DFT results

Calculations on Ag2CaGe (R-3m) with r²SCAN yield a conventional cell volume (hexagonal axes, 12 atoms) of 259.9 Å³.
With MS-B86bl, we obtain for LaTiPt2Ge2 (P-3m1) a volume of the conventional unit cell (Z = 1) of 114.2 Å³.
Calculations on Ga4Zn2ZrHf (I4/mmm) with r2SCAN-L yield a unit-cell volume of 262.9 Å³ and a number of formula units Z of 2.
Calculations on Sc7GaN7 (P4/nmm) with r²SCAN yield a volume of the conventional unit cell (30 atoms) of 365.7 Å³ and a volume per atom of 12.19 Å³.
Calculations on RuNiF5 (C2/c) with r2SCAN+U yield a cell volume V (Z = 4) of 383.3 Å³ and a volume per atom of 13.69 Å³.
With GGA-PBEsol, we obtain for Ag6GaAlF12 (R-3m) a unit-cell volume (hexagonal axes) of 824.4 Å³ and a number of atoms in the cell of 60.
With MACE-MPA-0 (machine-learned potential), we obtain for Ru3V (I4/mmm) a conventional cell volume of 110.6 Å³ and a number of formula units Z of 2.
With SevenNet-0 (machine-learned potential), we obtain for AlScLa2O6 (P4/mcc) a cell volume (Z = 2) of 245.5 Å³ and a volume per atom of 12.28 Å³.
With HSE06, we obtain for Ta2Hf (P-6m2) a unit-cell volume of 58.23 Å³ and a number of atoms in the cell of 3.
Calculations on Ga6NiGd4Si6 (Im-3m) with PBE+U yield a unit-cell volume of 621.9 Å³, a number of formula units Z of 2 and a volume per atom of 18.29 Å³.
Calculations on AuRuF6 (R-3) with GGA-PBEsol yield a unit cell volume (hexagonal axes, 24 atoms) of 345.2 Å³ and a volume per atom of 14.38 Å³.
With TM, we obtain for Al2GaLa2Sb (P-6m2) a unit cell volume (Z = 1) of 147.5 Å³ and a volume per atom of 24.59 Å³.
With GGA-PBEsol, we obtain for ordered Mg0.25Cd0.5Zn0.25Te (Pmm2) a cell volume V (8 atoms) of 258.8 Å³ and a volume per atom of 32.35 Å³.
With MACE-MPA-0 (machine-learned potential), we obtain for Ru4ZrMg (F-43m) a unit cell volume of 390.0 Å³ and a number of formula units Z of 4.
With LDA, we obtain for LaInO3 (P3m1) a unit-cell volume (5 atoms) of 69.24 Å³.
With HSE06, we obtain for ZnRu3V2 (P4/mmm) a cell volume of 79.61 Å³ and a number of formula units Z of 1.
Calculations on Ni2W2CS (Pmn21) with GGA-PBE yield a unit cell volume of 145.6 Å³ and a number of atoms in the cell of 12.
With r2SCAN+U, we obtain for Li2MnTeO6 (R3) a cell volume V (hexagonal axes) of 282.0 Å³ and a number of atoms in the cell of 30.
Calculations on C15 Al2Ca (Fd-3m) with optB86b-vdW yield a cell volume V (Z = 8) of 504.2 Å³.
Calculations on NH4VCl3 (C2221) with r2SCAN+rVV10 yield a unit cell volume (36 atoms) of 473.8 Å³.
With r2SCAN+U, we obtain for Li3NiFe2O6 (P-1) a conventional cell volume of 106.9 Å³, a number of formula units Z of 1 and a volume per atom of 8.910 Å³.
With r2SCAN+rVV10, we obtain for CsLuSe2 (R-3m) a volume of the unit cell (hexagonal axes, 12 atoms) of 367.1 Å³ and a volume per atom of 30.59 Å³.
With HSE06, we obtain for AuVHf2 (P4/mmm) a cell volume of 74.27 Å³, a number of formula units Z of 1 and a volume per atom of 18.57 Å³.
With r²SCAN, we obtain for Ba4SrIr (C2/c) a cell volume of 1276 Å³ and a number of atoms in the cell of 24.